Computed values

Formula & Symmetry & Method & Remark & Result \\
\hline
antiperovskite La$_3$AlC & - & r²SCAN+rVV10 & - & volume of the unit cell 140.6 Å³; number of formula units Z 1 \\
Rh2InSn3 & Fmm2 & BEEF-vdW & - & volume of the unit cell (24 atoms) 494.4 Å³; volume per atom 20.60 Å³ \\
PdBi & P63/mmc & r²SCAN & - & volume of the unit cell 90.52 Å³; number of atoms in the cell 4 \\
AgTlS$_2$ & C2/m & r²SCAN-L & - & volume of the unit cell (8 atoms) 167.7 Å³ \\
PuRu$_3$C & Pm$\bar{3}$m & r²SCAN & - & volume of the unit cell 71.35 Å³; number of atoms in the cell 5 \\
AgInTeSe & P1 & PET-OMAD-S (machine-learned potential) & - & volume of the unit cell (Z = 3) 287.0 Å³ \\
SrCdPCl & Pmm2 & PBE & - & volume of the unit cell (4 atoms) 109.0 Å³ \\
InGaSe$_2$ & P2$_1$/m & r²SCAN & - & volume of the unit cell (8 atoms) 250.1 Å³; volume per atom 31.27 Å³ \\
Ag$_2$InAsS$_4$ & C2 & PET-MAD-S 1.6 (machine-learned potential) & - & volume of the unit cell (Z = 2) 393.9 Å³ \\
GdCuGe & P6$_3$/mmc & r²SCAN & - & volume of the unit cell 117.4 Å³; number of atoms in the cell 6; volume per atom 19.57 Å³ \\
LiV$_2$F$_6$ & R3 & r²SCAN+U & - & volume of the unit cell (hexagonal axes, Z = 3) 315.9 Å³ \\
PbHgSe$_2$ & I$\bar{4}$2d & B1WC & - & volume of the unit cell 534.1 Å³; number of formula units Z 4; volume per atom 33.38 Å³ \\
Be$_2$AlPN$_4$ & Pmn2$_1$ & HSE06 & - & volume of the unit cell 133.3 Å³; number of atoms in the cell 16 \\
rock-salt GaP & Fm-3m & optB88-vdW & - & volume of the unit cell (Z = 4) 143.2 Å³ \\
InGa$_3$Al$_2$N$_6$ & P31m & HSE06 & - & volume of the unit cell 139.1 Å³; number of atoms in the cell 12; volume per atom 11.60 Å³ \\
Pd$_3$Al & Pm$\bar{3}$m & mBEEF & - & volume of the unit cell (Z = 1) 56.85 Å³; volume per atom 14.21 Å³ \\
Ir$_3$Cu$_3$Al$_2$ & R$\bar{3}$m & PBE & - & volume of the unit cell (hexagonal axes) 333.6 Å³; number of formula units Z 3 \\
CuCo$_7$ & P$\bar{6}$m2 & HSE06 & doubtful: the cell isn't fully relaxed & volume of the unit cell (Z = 1) 96.98 Å³; volume per atom 12.12 Å³ \\
In2MnHf2S6 & C2/m & SevenNet-l3i5 (machine-learned potential) & - & volume of the unit cell (22 atoms) 530.0 Å³ \\
NaRhSe$_2$ & R$\bar{3}$m & PET-OMat-S (machine-learned potential) & - & volume of the unit cell (hexagonal axes, Z = 3) 251.1 Å³ \\
Ba$_2$Pt$_2$Zn & Immm & PBE & - & volume of the unit cell (Z = 2) 264.8 Å³ \\
ZrNi$_2$In$_5$ & I4/mmm & SOGGA & - & volume of the unit cell (Z = 2) 289.6 Å³; volume per atom 18.10 Å³ \\
ReGe & P2$_1$3 & PBEsol & - & volume of the unit cell (8 atoms) 116.4 Å³ \\
CaTm$_2$Ge$_4$O$_{12}$ & Cmme & HSE06 & - & volume of the unit cell 996.4 Å³; number of formula units Z 4 \\
BaSrTi2O6 & Fm-3m & PBE & - & volume of the unit cell 506.0 Å³; number of atoms in the cell 40 \\
Sc$_4$CoCu$_2$ & Cmmm & r²SCAN & - & volume of the unit cell 257.6 Å³; number of atoms in the cell 14 \\
ZrGe$_2$SiO$_8$ & C2 & rigid-ion Morse (force field) & - & volume of the unit cell 466.6 Å³; number of atoms in the cell 24 \\
rock-salt PbSe & Fm$\bar{3}$m & r²SCAN & - & volume of the unit cell (8 atoms) 235.8 Å³ \\
La$_2$RhPd$_3$Ga$_4$ & P$\bar{4}$m2 & r²SCAN & - & volume of the unit cell (10 atoms) 193.1 Å³ \\
Mg$_3$B$_2$N$_4$ & Ccce & HSE06 & - & volume of the unit cell 1086 Å³; number of atoms in the cell 72; volume per atom 15.09 Å³ \\
W$_3$TaRh$_2$ & Fmm2 & PET-MAD-S 1.6 (machine-learned potential) & - & volume of the unit cell (Z = 4) 385.5 Å³ \\
LaYAl$_2$O$_6$ & P4/mmm & SevenNet-l3i5 (machine-learned potential) & - & volume of the unit cell 106.8 Å³; number of atoms in the cell 10 \\